{"formula": "HfZrIn", "sg": "P4/nmm", "case": "-2.4% biaxial strain in the (110) plane", "xc": "PET-OMat-S (machine-learned potential)", "lowest optical-branch frequency at the BZ center (negative for an imaginary mode) [cm⁻¹]": 61.13}
{"formula": "BaCaAuAg", "sg": "F-43m", "xc": "HISS", "lowest optical-branch frequency at the BZ center (negative for an imaginary mode) [cm⁻¹]": 38.20}
{"formula": "KNa2Cu3P2", "sg": "R-3m", "xc": "PBEsol", "lowest optical-branch frequency at the BZ center (negative for an imaginary mode) [cm⁻¹]": 105.9}
{"formula": "Cs2Na2SeIBr", "sg": "I4mm", "xc": "MACE-MPA-0 (machine-learned potential)", "lowest optical-branch frequency at the BZ center (negative for an imaginary mode) [cm⁻¹]": 15.03}
{"formula": "InTeS", "sg": "Cmcm", "xc": "HISS", "lowest optical-branch frequency at the BZ center (negative for an imaginary mode) [cm⁻¹]": -91.99}
{"formula": "WCo", "sg": "Pmma", "case": "(001)-plane biaxial strain: +0.75%", "xc": "r2SCAN", "lowest optical-branch frequency at the BZ center (negative for an imaginary mode) [cm⁻¹]": 63.98}
{"formula": "Al3Ge", "sg": "Fm-3m", "xc": "PET-OMat-S (machine-learned potential)", "lowest optical-branch frequency at the BZ center (negative for an imaginary mode) [cm⁻¹]": 132.0}
{"formula": "Na2Ga2OSe3", "sg": "C2", "case": "+0.5% uniaxial deformation along [010]", "xc": "PBEsol", "lowest optical-branch frequency at the BZ center (negative for an imaginary mode) [cm⁻¹]": 59.36, "average high-frequency dielectric constant": 5.337, "long-wavelength index of refraction (isotropic average)": 2.310}
{"formula": "Lu2CCl2", "sg": "R-3m", "xc": "HSE06+D3(BJ)", "lowest optical-branch frequency at the BZ center (negative for an imaginary mode) [cm⁻¹]": 94.61}
{"formula": "rhombohedral CsGeBr3", "xc": "PBEsol", "lowest optical-branch frequency at the BZ center (negative for an imaginary mode) [cm⁻¹]": 40.46}
{"formula": "Pd5AuIn2", "sg": "I4/mmm", "xc": "PBEsol", "lowest optical-branch frequency at the BZ center (negative for an imaginary mode) [cm⁻¹]": 54.59, "basal-plane resistivity due to electron-phonon scattering at 300 K [uOhm cm]": 11.80, "c-axis resistivity due to electron-phonon scattering at 300 K [uOhm cm]": 8.517, "electron-phonon mass enhancement parameter λ": 0.155, "electron mean free path (EMFP) at 300 K [nm]": 17.61}
{"formula": "Ba2ReH7", "sg": "Cm", "case": "(001)-plane biaxial strain: -1.6%", "xc": "r2SCAN", "lowest optical-branch frequency at the BZ center (negative for an imaginary mode) [cm⁻¹]": 76.19, "average high-frequency dielectric constant": 4.197, "long-wavelength index of refraction (isotropic average)": 2.049}
{"formula": "ordered Cs1.5Rb0.5Te", "sg": "P-4m2", "case": "(001)-plane biaxial strain: -0.75%", "xc": "PET-OMat-S (machine-learned potential)", "lowest optical-branch frequency at the BZ center (negative for an imaginary mode) [cm⁻¹]": 34.44}
{"formula": "TaVCu6Zn4", "sg": "I4/mmm", "xc": "PET-OMAD-S (machine-learned potential)", "lowest optical-branch frequency at the BZ center (negative for an imaginary mode) [cm⁻¹]": 86.90}
{"formula": "HfVSi2C4", "sg": "P3m1", "xc": "PBEsol", "lowest optical-branch frequency at the BZ center (negative for an imaginary mode) [cm⁻¹]": 64.01}
{"formula": "Rh3P3I5Cl", "sg": "P31m", "xc": "PET-MAD-S 1.6+D3(BJ) (machine-learned potential)", "lowest optical-branch frequency at the BZ center (negative for an imaginary mode) [cm⁻¹]": 40.34}
{"formula": "OsSi2", "sg": "Fm-3m", "case": "fixed FeSi2 cell", "xc": "MACE-MPA-0 (machine-learned potential)", "lowest optical-branch frequency at the BZ center (negative for an imaginary mode) [cm⁻¹]": 365.7}
{"formula": "MnCoNiMg", "sg": "F-43m", "xc": "HSE06", "remark": "doubtful", "lowest optical-branch frequency at the BZ center (negative for an imaginary mode) [cm⁻¹]": 163.2}
{"formula": "YGaAlN3", "sg": "P63mc", "xc": "r2SCAN", "lowest optical-branch frequency at the BZ center (negative for an imaginary mode) [cm⁻¹]": 19.57, "κl,avg (300 K) [W m-1 K-1]": 30.21, "basal-plane (⊥ c) lattice thermal conductivity at T = 300 K [W m-1 K-1]": 39.63, "c-axis component of the lattice thermal conductivity tensor at 300 K [W m-1 K-1]": 11.38, "average lattice thermal conductivity of the isotopically pure crystal at 300 K [W m-1 K-1]": 30.75}
{"formula": "LiVPtHg", "sg": "F-43m", "xc": "PET-OMat-S+D3(BJ) (machine-learned potential)", "lowest optical-branch frequency at the BZ center (negative for an imaginary mode) [cm⁻¹]": 154.7}
{"formula": "cubic antiperovskite Ca3GeO", "case": "+0.75% uniaxial deformation along [001]", "xc": "r2SCAN", "lowest optical-branch frequency at the BZ center (negative for an imaginary mode) [cm⁻¹]": 91.08}
{"formula": "BeCu2PbSe4", "sg": "I-42m", "xc": "PET-OMAD-S (machine-learned potential)", "lowest optical-branch frequency at the BZ center (negative for an imaginary mode) [cm⁻¹]": 58.20}
{"formula": "B2 RhAl", "sg": "Pm-3m", "case": "+2% equibiaxial strain in (111), other strain components zero", "xc": "LDA", "lowest optical-branch frequency at the BZ center (negative for an imaginary mode) [cm⁻¹]": 258.3}
{"formula": "WRuIr2", "sg": "I-4m2", "xc": "HSE12s", "lowest optical-branch frequency at the BZ center (negative for an imaginary mode) [cm⁻¹]": 103.8}